DFT results

compound	symmetry	theory	result
GdCoB2	Pnma	r2SCAN meta-GGA	mass per unit volume 8.45 g/cm3; cohesive energy 5.71 eV/atom
Pb2WO5 (lead tungsten oxide)	Cc, #9	DFT (PBEsol)	mass per unit volume 9.54 g/cm3
BaZnCrO4	P63	DFT (PBE)	mass per unit volume 4.60 g/cm3; formation energy with respect to competing phases 91 meV/atom; cohesive energy 4.85 eV/atom
La2CCl2	R-3m, #166	r2SCAN+D4	mass per unit volume 4.53 g/cm3
CaLa2Ag2 intermetallic	P4/mbm, #127	r2SCAN meta-GGA	mass per unit volume 5.85 g/cm3; cohesive energy 3.35 eV/atom; DOS at the Fermi level 1.327 per eV per atom
Li3Fe3Sb2O12	P1, #1	r2SCAN meta-GGA	mass per unit volume 5.01 g/cm3; formation energy with respect to competing phases 48 meV/atom; cohesive energy 4.59 eV/atom
RbAuS (rubidium gold sulfide)	Cmcm, #63	r2SCAN+rVV10	mass per unit volume 6.04 g/cm3; formation energy with respect to competing phases -29 meV/atom; cohesive energy 3.43 eV/atom
Ba2FeWO6 (barium iron tungsten oxide)	I4/mmm, #139	r2SCAN+U	mass per unit volume 7.38 g/cm3